First-principles data

crystal & space group & functional & plasma frequency [eV] & rms Fermi velocity [×10⁵ m/s] & resistivity times mean free path [×10⁻¹⁶ Ω m²] & lowest plasma frequency [eV] & highest plasma frequency [eV] & resistivity times mean free path along best axis [×10⁻¹⁶ Ω m²] \\
\hline
tetragonal Pd6TeV & P4/mmm & r²SCAN & 3.06 & 2.76 & 16.6 & 2.82 & 3.18 & 15.0 \\
tetragonal As2Ni4Tm & P4_2/mnm & r²SCAN & 2.86 & 2.63 & 17.8 & 2.39 & 3.62 & 11.6 \\
tetragonal AgTiZn2 & P4/mmm & r²SCAN & 4.71 & 6.09 & 14.3 & 3.37 & 5.26 & 11.6 \\
tetragonal Ca3Mn2CmO8 & P4mm & r2SCAN+U & 2.59 & 7.41 & 58.1 & 0.19 & 3.17 & 38.9 \\
Co5Ni3Al18 & Cm & r²SCAN & 3.38 & 5.65 & 25.4 & 2.33 & 4.29 & 16.0 \\
monoclinic BrGaHg3 & C2 & r2SCAN+rVV10 & 3.46 & 7.61 & 33.7 & 2.09 & 5.21 & 16.4 \\
monoclinic Pt2Te & C2/m & r²SCAN & 5.96 & 7.88 & 11.5 & 5.06 & 7.38 & 7.62 \\
trigonal NSb2Ti6 & P-3m1 & r²SCAN & 2.46 & 1.96 & 17.1 & 2.40 & 2.56 & 16.5 \\